Computed values

crystal & space group & functional & remark & result \\
\hline
RbSbS3 & P2_1, #4 & r2SCAN+rVV10 & - & magnetic moment 0.00 μB/formula unit \\
gamma-Zn3(PO4)2 & - & r2SCAN meta-GGA & - & total spin moment per formula unit 0.00 μB \\
cesium manganese bromide (CsMnBr3) & P6_3/mmc, #194 & DD-r2SCANH & not the ground state & magnetic moment 5.0 μB per formula unit \\
CaPbTe2 & P4/mmm & r2SCAN+rVV10 & - & net magnetic moment per formula unit 0.00 μB \\
Hf2VTiO8 & Pmm2 & r2SCAN meta-GGA & another spin order may be lower & magnetic moment 1.00 μB/formula unit \\
InSeI & P3m1, #156 & optB86b-vdW & - & total spin moment per formula unit 0.00 μB \\
cesium rubidium rhodium oxide (Cs3RbRhO4) & Cm, #8 & GGA-PBEsol & another spin order may be lower & magnetic moment 3.00 μB per formula unit \\
Ti6Pd7Al16 intermetallic & Fm-3m, #225 & r2SCAN meta-GGA & - & net magnetic moment 0.00 μB per formula unit \\
SrLaFe4Si4 & P4/mmm & r2SCAN meta-GGA & - & magnetic moment 0.00 μB per formula unit \\
manganese gold indium carbide (Mn6AuInC2) & P4/mmm, #123 & r2SCAN meta-GGA & another spin order may be lower & net moment 19.68 μB per formula unit \\
Fe3CoSi4 & R3 & r2SCAN meta-GGA & - & net moment 3.2 μB per formula unit \\
cesium silver iodide (Cs2AgI5) & Pmm2, #25 & r2SCAN+rVV10 & - & net magnetic moment 0.00 μB per formula unit \\